Computed values

DFT-r2SCAN run on tetragonal PtAlTaO₆ (space group P4₂nm) finished: largest longitudinal piezoelectric stress constant = 0.72 C m⁻², maximum longitudinal piezoelectric strain coefficient = 2.2 pC/N, largest shear piezoelectric strain coefficient = 2.9 pC/N, hydrostatic piezoelectric strain coefficient (magnitude) = 0.3 pC/N, effective g33 along the optimum direction = 14.6 mV m/N, (k_t²)_max = 0.7 %